- CsYTiS4 (P21/m): r2SCAN+rVV10 energy above the convex hull 33 meV/atom, cohesive energy per atom 5.07 eV atom⁻¹, density 3.37 g cm⁻³
- YSc2Al2N5 (I4/mmm): PBEsol atomic volume 11.0 Å3/atom
- IrGa2 (Fm-3m): PBEsol E_form -0.36 eV atom⁻¹
- Cs2IrO2Cl4 (I4/mmm): r2SCAN+rVV10 theoretical minimum direct energy gap 0.28 eV, theoretical energy gap including spin-orbit interaction 0.28 eV
- SrPd2In (P63/mmc), +1% uniaxial strain along [11-20]: r²SCAN minimum optical phonon frequency ω_min at the Γ point (imaginary modes negative) 36.41 cm^-1
- L12 LaSn3 (Pm-3m): PBEsol + spin-orbit coupling (1/ρ)(dρ/dT) at 300 K 0.34 % per K, volume resistivity at 77 K 4.7 μΩ·cm, electrical resistivity ρ at 300 K of a 8 nm wire oriented along the most favourable of the three axes 36 μΩ·cm, electronic mean free path λ at T = 300 K weighted by contribution to the current 5.2 nm, Drude relaxation time at 300 K 5.2 fs, electronic contribution to the thermal conductivity at 300 K (Wiedemann–Franz law) 34 W/(m·K)
- Ba8Pt4Au (Cm): r²SCAN maximum ρλ over the transport axes 112 ×10⁻¹⁶ Ω m²
- Ga4B6O15 (R3): r²SCAN average on-site force constant of Ga 313 N/m, average on-site force constant of B 622 N/m, average on-site force constant of O 390 N/m